Simulation summary

Formula & Symmetry & System & Theory & Remark & Result & experiment \\
\hline
pyrite-type lead dioxide (PbO2) & - & - & DFT-r2SCAN & - & vibrational contribution to the entropy at 50 K 8.1 J/(mol K); vibrational contribution to the entropy at 100 K 23.7 J/(mol K); vibrational contribution to the entropy at 200 K 51.9 J/(mol K); vibrational contribution to the entropy at 298 K 74.4 J/(mol K); vibrational contribution to the entropy at 600 K 121.2 J/(mol K); vibrational contribution to the entropy at 1000 K 158.1 J/(mol K) & PbO2 (P42/mnm): standard entropy = 68.6 J/(mol K) (298 K) \\
HfNb2Pd5Pt4 & I4/mmm & - & DFT-r2SCAN & - & E above hull 27 meV per atom; crystal binding energy relative to isolated atoms 5.93 eV per atom; N(EF) 0.40 per eV per atom; γ_band 11.3 mJ/(mol K²); crystal density 14.86 g/cc; E_form (SOC) -0.712 eV per atom & - \\
HfTi₂SnC & P4/mmm & - & DFT-r2SCAN & - & E above hull 92 meV per atom; crystal binding energy relative to isolated atoms 5.94 eV per atom; N(EF) 0.38 per eV per atom; γ_band 4.50 mJ/(mol K²); crystal density 8.27 g/cc; E_form (SOC) -0.620 eV per atom & - \\
LaFeHf2N4 & Cmcm & - & DFT-r2SCAN & - & E above hull 85 meV per atom; crystal binding energy relative to isolated atoms 6.56 eV per atom; N(EF) 0.18 per eV per atom; γ_band 3.36 mJ/(mol K²); crystal density 9.96 g/cc; E_form (SOC) -1.501 eV per atom & - \\
MgPd₆In₃ & P2₁/m & - & DFT-r2SCAN & - & E above hull 44 meV per atom; crystal binding energy relative to isolated atoms 3.93 eV per atom; N(EF) 0.33 per eV per atom; γ_band 7.8 mJ/(mol K²); crystal density 10.12 g/cc & - \\
beta-tungsten monoboride (WB) & - & - & DFT-r2SCAN & - & E above hull 15 meV per atom; crystal binding energy relative to isolated atoms 7.44 eV per atom; N(EF) 0.38 per eV per atom; γ_band 1.80 mJ/(mol K²); crystal density 15.62 g/cc; E_form (SOC) -0.341 eV per atom & density = 15.73 g/cm³ (orthorhombic high-temperature form); WB (I41/amd): Sommerfeld coefficient = 2.12 mJ/(mol K²); WB (tetragonal, I41/amd): cohesive energy = 7.73 eV per atom (atomization energy from thermochemical data at 298 K), formation enthalpy = -66.1 kJ/mol (298 K) \\
HfZrFeNi & F-43m & - & DFT-r2SCAN & - & E above hull 129 meV per atom; crystal binding energy relative to isolated atoms 5.55 eV per atom; N(EF) 0.95 per eV per atom; γ_band 9.00 mJ/(mol K²); crystal density 9.88 g/cc; E_form (SOC) -0.212 eV per atom & - \\
NdMgGa & P6̄2m & - & DFT-r2SCAN & - & E above hull 0.0 meV per atom; N(EF) 0.11 per eV per atom; γ_band 0.81 mJ/(mol K²); crystal density 5.45 g/cc & - \\
Gd₂MgPtO₆ & P2₁/c & - & harmonic phonons in HSE06 (as a correction to r2SCAN's, with PBEsol's Born charges) & - & lattice vibrational entropy at 298 K from HSE06 harmonic phonons 202 J/(mol K); lattice heat capacity at 298 K from HSE06 harmonic phonons 193 J/(mol K); ω_upper/ω_lower of the lowest phonon gap (HSE06, 1 if none) 1.02; highest zone-centre mode wavenumber from HSE06 neglecting LO/TO splitting 678 1/cm; HSE06 imaginary soft-mode frequency (most negative value, 0 if none) 0 1/cm; lowest ω_opt(Γ) from HSE06 (< 0 if imaginary) 77 1/cm & - \\
MnFeB₂ & I4₁md & - & PBEsol+DMFT & - & electronic specific-heat coefficient γ 48.40 mJ/(mol K²) & - \\
LaAs₂P₃ & P2₁/m & - & DFT-r2SCAN & - & CV at 50 K 41.4 J/(mol K); CV at 100 K 81.0 J/(mol K); CV at 200 K 120.0 J/(mol K); CV at 298 K 134.4 J/(mol K); CV at 600 K 145.2 J/(mol K); CV at 1000 K 148.2 J/(mol K) & - \\
La₃Mg₇Ge₄ & C2/m & - & DFT-r2SCAN & - & E above hull 26 meV per atom; crystal binding energy relative to isolated atoms 3.34 eV per atom; N(EF) 0.30 per eV per atom; γ_band 10.1 mJ/(mol K²); crystal density 4.47 g/cc & - \\
Au₈Al₃ with 13/32 substitution of Au atoms by Pt & - & - & DFT-r2SCAN & it fails the test of stability & volume change relative to the constituent elements -1.49 %; ΔHf -0.490 eV/atom; energy relative to competing phases 0.12 eV/atom & - \\
cubic cadmium selenide (CdSe) & F4̄3m & - & DFT-PBEsol & - & average Grüneisen parameter at 300 K 0.437; Cp(300 K) 48.20 J/(mol K); standard entropy at 298.15 K 86.24 J/(mol K) & CdSe (P63mc): heat capacity = 49.58 J/(mol K) (single crystal, 300 K); CdSe (hexagonal, P63mc): standard entropy = 83.3 J/(mol K) (298 K) \\
TiCr₃Ni₁₂ & P4/mmm & - & DFT-r2SCAN & - & E above hull 26 meV per atom; crystal binding energy relative to isolated atoms 4.53 eV per atom; N(EF) 0.83 per eV per atom; γ_band 31.4 mJ/(mol K²); crystal density 8.50 g/cc & - \\
Sr₃Pd₃Al & C2/m & - & DFT-r2SCAN & - & E above hull 28 meV per atom; crystal binding energy relative to isolated atoms 3.68 eV per atom; N(EF) 0.46 per eV per atom; γ_band 7.56 mJ/(mol K²); crystal density 5.61 g/cc & - \\
AuAlSe₂ & P2₁/m & - & r2SCAN+rVV10 & - & E above hull 90 meV per atom; crystal binding energy relative to isolated atoms 3.80 eV per atom; N(EF) 0.06 per eV per atom; γ_band 0.60 mJ/(mol K²); crystal density 6.16 g/cc; E_form (SOC) -0.554 eV per atom & - \\
CoPt₂ & Cmcm & (001) slab, 9.5 Å thick film & PBEsol+DMFT & - & electronic specific-heat coefficient γ 67.20 mJ/(mol K²) & - \\
Cu₂TlInSe₄ & I4̄ & - & PET-OMAD-S (machine-learned potential) & - & linear CTE α_avg (300 K) 7.527 10⁻⁶/K; average Grüneisen parameter at 300 K 0.798; Cp(300 K) 193.12 J/(mol K); standard entropy at 298.15 K 334.72 J/(mol K) & - \\
Sc₂CrC₃ & Pbam & - & DFT-r2SCAN & - & E above hull 13 meV per atom; crystal binding energy relative to isolated atoms 6.21 eV per atom; N(EF) 0.34 per eV per atom; γ_band 4.74 mJ/(mol K²); crystal density 4.42 g/cc & - \\
NbAl & I4₁/amd & - & PBEsol+DMFT & - & electronic specific-heat coefficient γ 2.030 mJ/(mol K²) & - \\
MgAgAu & Cmcm & - & DFT-r2SCAN & - & E above hull 35 meV per atom; crystal binding energy relative to isolated atoms 3.04 eV per atom; N(EF) 0.24 per eV per atom; γ_band 1.71 mJ/(mol K²); crystal density 10.51 g/cc; E_form (SOC) -0.381 eV per atom & - \\
ZnFeSi₂O₆ & C2/c & - & r2SCAN+U & - & vibrational contribution to the entropy at 50 K 9 J/(mol K); vibrational contribution to the entropy at 100 K 39 J/(mol K); vibrational contribution to the entropy at 200 K 106 J/(mol K); vibrational contribution to the entropy at 298 K 166 J/(mol K); vibrational contribution to the entropy at 600 K 303 J/(mol K); vibrational contribution to the entropy at 1000 K 420 J/(mol K) & - \\
a-Si₂₁.₄Ca₁₂.₂Al₄.₆O₆₁.₈ & - & - & r2SCAN+rVV10 & a learned potential made the glass & S_vib(300 K) 1.96 k_B per atom; energy of zero-point motion 90.8 meV per atom & - \\
Au3Zn with Ag on 5 of 24 Au sites & - & - & DFT-r2SCAN & - & volume change relative to the constituent elements -0.904 %; ΔHf -0.148 eV/atom; energy relative to competing phases -0.0103 eV/atom & - \\
Nb₂W₂RuC₅ & P3m1 & - & PBEsol+DMFT & - & electronic specific-heat coefficient γ 9.47 mJ/(mol K²) & - \\
YPd₉In₂ & P4/mmm & - & DFT-r2SCAN & - & E above hull 20 meV per atom; crystal binding energy relative to isolated atoms 4.43 eV per atom; N(EF) 0.66 per eV per atom; γ_band 18.8 mJ/(mol K²); crystal density 10.77 g/cc & - \\
Mg₄InGa₁₅ & P4/mmm & - & DFT-r2SCAN & - & E above hull 94 meV per atom; crystal binding energy relative to isolated atoms 2.59 eV per atom; N(EF) 0.32 per eV per atom; γ_band 14.8 mJ/(mol K²); crystal density 5.71 g/cc & - \\
Sr₃CuPtO₆ & C2/c & - & DFT-r2SCAN & - & CV at 50 K 43 J/(mol K); CV at 100 K 109 J/(mol K); CV at 200 K 188 J/(mol K); CV at 298 K 226 J/(mol K); CV at 600 K 260 J/(mol K); CV at 1000 K 270 J/(mol K) & - \\
Co₁₀NiPtAl₄ & Imm2 & - & PBEsol+DMFT & - & electronic specific-heat coefficient γ 122.05 mJ/(mol K²) & - \\
Ti2TaWN2 & P4mm & - & PBEsol+DMFT & - & electronic specific-heat coefficient γ 15.378 mJ/(mol K²) & - \\
La₂PtP₂ & P6₃/mmc & - & DFT-r2SCAN & - & E above hull 7 meV per atom; crystal binding energy relative to isolated atoms 5.72 eV per atom; N(EF) 0.22 per eV per atom; γ_band 2.65 mJ/(mol K²); crystal density 7.45 g/cc; E_form (SOC) -1.644 eV per atom & - \\